NaAlSiS4 (space group I-4)
functional: hybrid DFT (HSE06)
cell volume V (14 atoms): 331.7 Å³

AgCuIn2Se4 (space group #82)
functional: HISS
cell volume V (16 atoms): 417.9 Å³
volume per atom: 26.12 Å³

PtV5 (space group #65)
functional: DFT-PBEsol
cell volume V: 158.3 Å³
number of atoms in the cell: 12

diplatinum silicide (Pt2Si) (space group #194)
functional: DFT (r2SCAN)
cell volume V (Z = 2): 90.13 Å³

Al3InSb4 (space group #160)
functional: DFT (r2SCAN)
cell volume V (hexagonal axes): 739.7 Å³
number of formula units Z: 3

Nb8Rh (space group #69)
functional: MACE-MPA-0 (machine-learned potential)
cell volume V: 636.6 Å³
number of atoms in the cell: 36
volume per atom: 17.68 Å³

BaSnS2 (space group P21/c)
functional: AM05
cell volume V (16 atoms): 462.6 Å³

TiSTe (space group P-6m2)
functional: HSE06+D3(BJ)
cell volume V: 128.0 Å³
number of atoms in the cell: 6

C4GePb5 (space group #160)
functional: rev-vdW-DF2
cell volume V (hexagonal axes, 30 atoms): 642.1 Å³

Fe4Se5V (space group #20)
functional: r2SCAN+rVV10
cell volume V: 708.0 Å³
number of formula units Z: 4

B2 cesium bromide
functional: DFT (LDA)
cell volume V: 70.58 Å³
number of atoms in the cell: 2

Mn3Na2O6Si (space group #162)
functional: r2SCAN+U
cell volume V (Z = 2): 263.3 Å³

Ga2InP3 (space group #5)
functional: DFT-PBEsol
cell volume V (Z = 4): 521.7 Å³

Ag5AsSc (space group #123)
functional: r2SCAN+rVV10
cell volume V (Z = 1): 132.6 Å³

RhScZn2 (space group #139)
functional: PET-OMat-S (machine-learned potential)
cell volume V: 125.1 Å³
number of formula units Z: 2
volume per atom: 15.64 Å³

Sn3Sr5 (space group #140)
functional: r2SCAN+rVV10
cell volume V (32 atoms): 1198 Å³

spinel iron chromium sulfide (space group #227)
functional: AM05
cell volume V: 913.9 Å³
number of atoms in the cell: 56

B2Fe3Mn (space group #42)
functional: DFT (r2SCAN)
cell volume V: 224.2 Å³
number of formula units Z: 4

Be2HgSSe2 (space group #36)
functional: DFT (r2SCAN)
cell volume V (Z = 4): 468.5 Å³

LaVS4 (space group P21/c)
functional: r2SCAN+rVV10
cell volume V (Z = 4): 565.7 Å³

AsGaIr2 (space group #187)
functional: PET-OMAD-S (machine-learned potential)
cell volume V (Z = 1): 64.35 Å³

HoK3S6Tm2 (space group #12)
functional: r2SCAN+rVV10
cell volume V: 594.7 Å³
number of formula units Z: 2

ordered Mg0.5Cd0.5Po (space group #160)
functional: r2SCAN+rVV10
cell volume V (hexagonal axes, 12 atoms): 444.4 Å³

fluorite-type scandium dihydride (space group #225)
functional: DFT-PBEsol
cell volume V (Z = 4): 105.7 Å³
volume per atom: 8.807 Å³